First-principles data

Crystal; Symmetry; Method; Net moment [μB/formula unit]
La3Sn3As2; Cmcm; r2SCAN meta-GGA; 0.00